Calculations on In1 Po1 Rb1(001) surface (space group Cmcm) (film 11.0 angstroms in thickness) with HSEsol yield a calculated energy gap of 0.86 eV.
Calculations on Al1 Cu2 Ge1 Te4 (space group I-42m) with r²SCAN+rVV10 (remark: metallic, and in good metals electrons carry most of the heat) yield a bulk modulus divided by modulus of rigidity of 3.39, a longitudinal speed of sound of 3.68 km/s, a transverse wave speed cT of 1.69 km/s, an average acoustic velocity of 1.91 km/s, a Debye temperature (ΘD) of 187 K and a minimum phonon thermal conductivity of 0.43 W/m·K.
With hybrid DFT (HSE06), we obtain for V_{Mg} in Mg1 Na6 S4 (space group P63mc) (remark: further charges may be stable) a (2+/4+) defect level above the top of the valence band of 0.00 eV, a (2+/4+) defect level below the bottom of the conduction band of 3.56 eV, a (0/2+) defect level above the top of the valence band of 1.02 eV, a (0/2+) defect level below the bottom of the conduction band of 2.54 eV, a (2−/0) defect level above the top of the valence band of 1.54 eV and a (2−/0) defect level below the bottom of the conduction band of 2.02 eV.
Calculations on p-type conduction in Ba1 P2 Zn2 (space group I4/mmm) with HSE06 with spin–orbit coupling yield a thermoelectric power (TEP) at 900 K with doping of 1e+18 per cubic centimetre of 27 uV/K, a thermoelectric power (TEP) at 900 K with doping of 1e+19 per cubic centimetre of 369 uV/K, a thermoelectric power (TEP) at 900 K with doping of 1e+20 per cubic centimetre of 241 uV/K and a thermoelectric power (TEP) at 900 K with doping of 1e+21 per cubic centimetre of 140 uV/K.